| Crystal | Space group | Case | Method | Result |
|---|---|---|---|---|
| monoclinic Br4Fr8I3 | C2/m | - | r2SCAN+rVV10 | average QTAIM atomic volume of Fr 51.9 Å3; average QTAIM atomic volume of I 62.0 Å3; average QTAIM atomic volume of Br 51.5 Å3 |
| tetragonal Pt3SiY | I4mm | - | r2SCAN meta-GGA | hyperbolic window width 0.00 eV; mean imaginary dielectric constant ε₂ due to interband transitions at wavelengths of 800 to 2500 nm 34 |
| tetragonal BaGe4Ir4La | P4/mmm | - | r2SCAN meta-GGA | calculated E_gap 0.0 eV |
| SrAgAsO4 | Cmcm | - | r2SCAN meta-GGA | conduction-band effective mass along c 0.29 m0; effective electron mass in the b direction 0.43 m0; a-axis electron effective mass 0.50 m0 |
| monoclinic CaGaZn | C2/m | - | r2SCAN meta-GGA | position of the reflectivity dip 400 nm; reflectivity at the bottom of the spectral dip 51 % |
| ZrNiGa2 | I4mm | (101) surface, ending in Ga over 3 Zr and, on the other side, ending in Ni over 3 Ga | r2SCAN meta-GGA | surface energy averaged over both terminations 1.82 J/m²; mean surface stress (fxx + fyy)/2 (tension positive) 2.6 N/m |
| hexagonal In3Rh2Zr3 | P-62m | - | r2SCAN meta-GGA | phonon resistivity ρph perpendicular to c at room temperature 50.96 μΩ-cm; c-axis ρe-ph at room temperature 15.02 μΩ-cm; λep 0.294; electron mean free path λ (300 K) 8.262 nm |
| cubic CMg2Rh6 | Fm-3m | - | r2SCAN meta-GGA | Vzz(Mg) 0.00 ×10²¹ V/m²; Vzz(Rh) -3.77 ×10²¹ V/m²; EFG asymmetry parameter η at the Rh site 0.00; Vzz(C) 0.00 ×10²¹ V/m² |
| tetragonal Al2MnNi | P4/mmm | - | r2SCAN+DMFT at 600 K with a fixed double counting | daylight transmittance of a 10 nm film of the metal from dynamical mean-field theory 29 %; paramagnetic gap from the DMFT optics calculation 0.0 eV; optical spectral weight ratio SW_DMFT/SW_band (0.5 eV cutoff) 63 %; DMFT absorption coefficient at 5000 nm 26.2 per μm; R(5000 nm) from DMFT 83 %; DMFT solar absorptance of a flat surface 41.7 % |
| rhombohedral F6HgLi2Mg | R3 | - | G0W0+BSE | lowest direct exciton binding energy 1.798 eV; E_opt (first bright exciton) 4.260 eV; 589 nm refractive index with excitonic contributions included 1.542 |
| tetragonal FLaRuSi | P4/nmm | - | r2SCAN meta-GGA | bulk modulus B 113 GPa |
| monoclinic Cu2HfSTe2 | C2/m | - | PET-OMat-S (machine-learned potential) | GH 22.64 GPa; Young's modulus E in the Hill approximation 58.10 GPa; polycrystalline Poisson's ratio ν (Hill average) 0.283; aggregate compressional wave velocity VP 3.269 km/s; transverse sound velocity vt of the polycrystalline aggregate 1.798 km/s; Debye temperature from elastic wave velocities 208.5 K |